DFT results

* ordered CaS0.5Se0.5 (No. 160): DFT (PBEsol) cell volume (hexagonal axes, 12 atoms) 288.5 Å³